DFT results

| compound | space group | functional | result |
|---|---|---|---|
| NiAs-type CoSb | P63/mmc | PET-OMAD-S (machine-learned potential) | unit cell volume (4 atoms) 65.04 Å³ |
| Ca₂PO₃N | Pnma | r²SCAN | unit cell volume (28 atoms) 344.4 Å³ |
| Tc₄Li₂O₉ | C2/c | r²SCAN | unit cell volume (60 atoms) 613.8 Å³ |
| Cu₃Hf | Pm3̄m | PET-OMat-S (machine-learned potential) | unit cell volume (Z = 1) 58.98 Å³ |
| LuAg4Sc3S8 | P3m1 | r²SCAN | unit cell volume (Z = 1) 340.6 Å³ |
| AlInCd₂Cs₂Te₆ | C2/c | r²SCAN | unit cell volume 3850 Å³; number of formula units Z 8 |
| Ti5Mn4In | P4/mmm | r²SCAN | unit cell volume 147.1 Å³; number of formula units Z 1; volume per atom 14.71 Å³ |
| SnGd₂I₂ | P3̄m1 | r2SCAN+rVV10 | unit cell volume (5 atoms) 179.8 Å³ |
| ScBiO₄ | P2/c | r²SCAN | unit cell volume 151.6 Å³; number of atoms in the cell 12 |
| BaInP | Pnma | r2SCAN+rVV10 | unit cell volume 359.0 Å³; number of atoms in the cell 12 |
| Ba₂BO₃Br | P321 | AM05 | unit cell volume 175.4 Å³; number of atoms in the cell 7 |
| MgLa₂Si₂Te₂ | R3m | r²SCAN | unit cell volume (hexagonal axes, 42 atoms) 1113 Å³ |